Formula  Space group  Functional  Result
Rb2PoTe3O12  R-3m, No. 166  HSE06  computed direct gap Eg^dir 3.23 eV; computed band gap with SOC 3.02 eV; computed direct band gap with SOC 3.13 eV
C10H22Br2N4O2  P-1  HSE06  computed direct gap Eg^dir 5.78 eV; computed band gap with SOC 5.61 eV